DFT results

* monoclinic Ac2MgCrO6 [P21/c, no. 14]: r²SCAN+U magnetic moment 0.20 μ_B/atom
* trigonal Sr2LaY2Se4I2 [P-3m1, no. 164]: r²SCAN+rVV10 magnetic moment 0.00 μ_B/atom
* cubic cadmium polonide (CdPo) [F-43m, no. 216]: r²SCAN magnetic moment 0.00 μ_B/atom
* monoclinic Fe2Ni2PdPt2 [C2/m, no. 12]: r²SCAN magnetic moment 1.26 μ_B/atom
* tetragonal NbV2Ga4 [I4/mmm, no. 139]: r²SCAN magnetic moment 0.00 μ_B/atom
* MnS2 [P63mc], sheet, 1 layer: MS1 magnetic moment 1.00 μ_B/atom
* orthorhombic TaTiMn4B2 [Amm2, no. 38], superlattice, 1/1 stacking: PBEsol magnetic moment 0.12 μ_B/atom
* tetragonal TiAgZn6 [P4/mmm, no. 123]: r²SCAN magnetic moment 0.03 μ_B/atom
* monoclinic V2InO6 [C2/m, no. 12]: optPBE-vdW magnetic moment 0.11 μ_B/atom
* orthorhombic Sc3CuAl7Ge [Pmmm, no. 47]: r²SCAN magnetic moment 0.00 μ_B/atom
* Sc2ZrTiCo4 [P4/mmm], +2.4% biaxial strain in the (100) plane: PBEsol magnetic moment 0.25 μ_B/atom
* cubic KMg4Mn6O15 [Im-3m, no. 229]: r²SCAN+U magnetic moment 0.81 μ_B/atom
* monoclinic CrNi3Cu [C2/c, no. 15]: r²SCAN magnetic moment 0.00 μ_B/atom
* monoclinic Ni2Pd6Au [C2/m, no. 12]: r²SCAN magnetic moment 0.40 μ_B/atom
* Sr7PbS8 [Fm-3m]: r²SCAN+rVV10 magnetic moment 0.00 μ_B/atom
* Na2BeO2 [Fmmm]: r²SCAN magnetic moment 0.00 μ_B/atom
* monoclinic Sr2Fe2BiSbN [Cm, no. 8]: r²SCAN magnetic moment 0.04 μ_B/atom
* orthorhombic FeGaIn [Pmmm, no. 47], constrained to the FeGaAl lattice: rMS-RPBEl magnetic moment 0.30 μ_B/atom
* Zr12Si8SeS3 [P21/m]: r²SCAN magnetic moment 0.00 μ_B/atom
* monoclinic Ra2CeAg5S6 [C2/m, no. 12]: r²SCAN magnetic moment 0.00 μ_B/atom
* Rb2TiO2(OH)2 [C2/c]: HSE06 magnetic moment 0.00 μ_B/atom
* trigonal Li2AmN2 [P-3m1, no. 164]: r²SCAN magnetic moment 1.00 μ_B/atom
* monoclinic Ca4Fe9O17 [C2, no. 5]: r²SCAN magnetic moment 0.47 μ_B/atom
* hexagonal nickel (Ni) [P63/mmc, no. 194]: r²SCAN magnetic moment 0.73 μ_B/atom [expt.: Ni (Fm-3m): saturation moment per atom = 0.615 μB]
* tetragonal Sr4Ta3O10 [I4/mmm, no. 139]: r²SCAN magnetic moment 0.00 μ_B/atom
* Zr6Pd7Al16 [Fm-3m]: r²SCAN magnetic moment 0.00 μ_B/atom
* cubic GeV4Te8 [F-43m, no. 216]: r²SCAN+rVV10 magnetic moment 0.57 μ_B/atom
* tetragonal LaPd2O4 [I41/a, no. 88]: r²SCAN magnetic moment 0.07 μ_B/atom
* monoclinic Co2Al9 [P21/c, no. 14]: r²SCAN magnetic moment 0.00 μ_B/atom
* tetragonal VMnIr2 [P4/mmm, no. 123]: r²SCAN magnetic moment 0.47 μ_B/atom
* AgCuS [Cmcm]: r²SCAN+rVV10 magnetic moment 0.00 μ_B/atom
* tr3-calcium disilicide: r²SCAN+rVV10 magnetic moment 0.00 μ_B/atom